compound & symmetry & case & theory & highest phase-matchable effective SHG coefficient at 1064 nm [pm/V] & NLO FOM d²/n³ (phase-matched, 1064 nm) [pm²/V²] & powder SHG coefficient at 1064 nm [pm/V] & largest nonlinear optical coefficient d at 1064 nm with all waves polarised in the same direction [pm/V] \\
\hline
Cs8Zn3BeTi4O16 & C2 & wavelength: 1064 & at 1064 nm, r2SCAN carried to HSE06's gap by Miller's rule & 0.00 & 0.00 & 3.72 & 5.13 \\